Computed values

Compound  Space group  Case  Method  Result
pyrite-type MgTe₂  Pa3̄, No. 205  calculated at 300 K  r2SCAN+rVV10  frequency ω at which the normalized cumulative κ_L reaches 50% 55 cm⁻¹; frequency ω at which the normalized cumulative κ_L reaches 90% 84 cm⁻¹
triclinic La₄FeGa₃O₁₂  P1̄, No. 2  -  r2SCAN+U shifted to the HSE06 gap  589 nm refractive index for polarization 12° off the c-axis 2.13; index of refraction at 589 nm along a principal axis tilted 11° from b 2.14; refractive index n_a at 589 nm 2.16
monoclinic HfO₂  -  Hᵢ-Si_Hf  HSE06  binding energy of the complex (> 0 is attractive) for Si_Hf× + Hᵢ• ⇌ (Si_Hf-Hᵢ)• 0.70 eV; binding energy of the complex (> 0 is attractive) for Si_Hf× + Hᵢ′ ⇌ (Si_Hf-Hᵢ)′ 1.87 eV
orthorhombic CoSn₄  Ccce, No. 68  -  HSE06  formation energy from the elements 0.1 eV/atom